First-principles data

Mg8Pd2Zn (space group C2/m), (201)-oriented surface, top layer Mg, then Mg and Mg; r2SCAN; work function φ: 3.40 eV
SbTe5 (space group P2/m), +3% (001) biaxial strain, out-of-plane dimension fixed; LDA (remark: without LO-TO splitting); maximum zone-center phonon frequency (no LO-TO splitting): 137 cm⁻¹
SrAg2Al2 (space group P4/nmm); HSEsol; theoretical energy band gap: 0.00 eV
B19 MoPt; r²SCAN+D4; ΔE_f: -0.36 eV per atom